Compound  Symmetry  Method  Result
KZr5N6  P-3m1  r2SCAN meta-GGA  α²F-weighted log-average phonon energy from r2SCAN 26.9 meV; clean-limit London penetration depth (r2SCAN) 62 nm; coherence length ξ of the defect-free superconductor calculated with the r2SCAN functional 35 nm; relative width of the superconducting gap distribution on the Fermi surface (r2SCAN functional) 41 %; r2SCAN-calculated λ × mean-squared phonon energy 1112 meV²
ErGa3  Pm-3m, no. 221  r2SCAN meta-GGA  α²F-weighted log-average phonon energy from r2SCAN 12.3 meV; clean-limit London penetration depth (r2SCAN) 35 nm; coherence length ξ of the defect-free superconductor calculated with the r2SCAN functional 240 nm; relative width of the superconducting gap distribution on the Fermi surface (r2SCAN functional) 27 %; r2SCAN-calculated λ × mean-squared phonon energy 138 meV²; Jd (clean limit) 35 MA/cm²